Calculated properties

ullmannite-type IrSbSe by DFT (PBEsol) -> Poisson's ratio νH in the Hill approximation 0.256, polycrystalline longitudinal elastic wave velocity vl 4.925 km/s, transverse wave speed cT in a polycrystalline solid 2.819 km/s, Debye temperature from elastic wave velocities 345.1 K
Rh7Tl (space group Fm-3m) by DFT (PBEsol) -> Poisson's ratio νH in the Hill approximation 0.285, polycrystalline longitudinal elastic wave velocity vl 5.643 km/s, transverse wave speed cT in a polycrystalline solid 3.094 km/s, Debye temperature from elastic wave velocities 422.6 K
Pt4CoNi (space group P4/nmm), 2 + 2 superlattice by DFT-LDA -> Poisson's ratio νH in the Hill approximation 0.333, polycrystalline longitudinal elastic wave velocity vl 4.719 km/s, transverse wave speed cT in a polycrystalline solid 2.360 km/s, Debye temperature from elastic wave velocities 332.7 K
tin disulfide (space group Fd-3m) by DFT (PBEsol) -> Poisson's ratio νH in the Hill approximation 0.230, polycrystalline longitudinal elastic wave velocity vl 4.206 km/s, transverse wave speed cT in a polycrystalline solid 2.490 km/s, Debye temperature from elastic wave velocities 288.2 K